Simulation summary

When Bi2Pt2Y7 (Imm2, no. 44) is calculated with r2SCAN meta-GGA, the total DOS at the Fermi energy calculated with SOC is 0.70 per eV per atom.